DFT results

At the r²SCAN level, PtSn with Pb substituted for 5 of the 10 Sn atoms shows an excess volume relative to the pure elements of -4.59 %, a heat of formation (ΔH_form) of -0.489 eV/atom and a ΔE vs. competing phases of -0.0020 eV/atom.
At the r²SCAN level, V4CuAuC2 in P-6m2 shows a distance to the convex hull of 95 meV per atom, a cohesive energy of 5.50 eV atom⁻¹, an electronic density of states at the Fermi level N(E_F) of 0.71 per eV per atom, a bare electronic specific heat coefficient γ of 13.28 mJ/(mol K²), a mass density of 8.55 g/cm3 and an energy of formation including the spin-orbit interaction of -0.357 eV atom⁻¹.
At the PBEsol+DMFT at 600 K with a fixed double counting level, BeNi₃Si₄ in P1̄ shows a smaller of the magnetic-ion shares of the valence and conduction band edge states in DMFT, taken as 0 when no gap exists or a wide band sets it of 0.00 % and an electronic heat capacity coefficient by DMFT of 4.0 mJ/(mol K²).
At the r²SCAN level, Bi₂O₅Sr₂ in P2₁/c shows a C_V at 50 K of 57.6 J/(mol K), a C_V at 100 K of 113.4 J/(mol K), a C_V at 200 K of 170.1 J/(mol K), a C_V at 298 K of 194.4 J/(mol K), a C_V at 600 K of 216.0 J/(mol K) and a C_V at 1000 K of 221.4 J/(mol K). In the lab, Bi2O5Sr2 (phase not stated) shows a heat capacity of 201.9 J/(mol K) (298.15 K).
At the r²SCAN level, Cu10Sn3 with Pt on 2 of 20 Cu sites and Al on 2 of 6 Sn sites (remark: it fails the test of stability) shows an excess volume relative to the pure elements of -6.18 %, a heat of formation (ΔH_form) of -0.136 eV/atom and a ΔE vs. competing phases of 0.054 eV/atom.
According to r²SCAN, C₂CaRu₂ in I4/mmm has a distance to the convex hull of 217 meV per atom, a cohesive energy of 5.90 eV atom⁻¹, an electronic density of states at the Fermi level N(E_F) of 0.34 per eV per atom, a bare electronic specific heat coefficient γ of 4.00 mJ/(mol K²) and a mass density of 6.21 g/cm3.
According to r²SCAN, CdPdTi in P4/nmm has a distance to the convex hull of 0.0 meV per atom, a cohesive energy of 3.71 eV atom⁻¹, an electronic density of states at the Fermi level N(E_F) of 0.62 per eV per atom, a bare electronic specific heat coefficient γ of 4.38 mJ/(mol K²) and a mass density of 8.57 g/cm3.
According to PBEsol+DMFT, PdPtRhTi in P1̄ has a γ_el of 9.080 mJ/(mol K²).